DFT results

r²SCAN run on Bi2CoHfO6 [P21/c] finished: cell volume = 258.6 Å³, number of formula units Z = 2
PBE run on bcc Mo finished: cell volume = 31.52 Å³, number of atoms in the cell = 2, volume per atom = 15.76 Å³
r2SCAN+D3(BJ) run on trigonal TiP2O6F2 [P-3] finished: unit cell volume = 139.9 Å³, number of atoms in the cell = 11
r²SCAN run on FeCoB2 [P21/m] finished: volume of the conventional unit cell = 62.56 Å³, number of formula units Z = 2